DFT results

compound; symmetry; functional; phonon energy at 50% accumulation of the 77 K electrical resistivity [meV]
Zn2Mg3Sr2; C2/m, No. 12; r2SCAN meta-GGA; 10